Formula  Space group  Method  Result
Na2Ta4O11  R-3c  r²SCAN  αe 4.14; conduction-band polaron binding energy 337 meV; Fröhlich electron-phonon coupling parameter for holes 5.33; Eb (hole polaron) 447 meV; mean polar LO phonon energy 76 meV
Zn2GeO4  P4122  r²SCAN  αe 1.17; conduction-band polaron binding energy 87 meV; polaron mass for electrons 0.33 m₀; Fröhlich electron-phonon coupling parameter for holes 3.71; Eb (hole polaron) 285 meV; polaron effective mass mp* (holes) 8.1 m₀
AgCNH2S2  I-42d, #122  r²SCAN  αe 2.01; conduction-band polaron binding energy 45 meV; polaron mass for electrons 1.1 m₀
Ag2MgSnTe4  I-42m, #121  r2SCAN+rVV10 and r2SCAN  αe 0.127; conduction-band polaron binding energy 3.0 meV; polaron mass for electrons 0.090 m₀; Fröhlich electron-phonon coupling parameter for holes 0.281; Eb (hole polaron) 6.7 meV; polaron effective mass mp* (holes) 0.45 m₀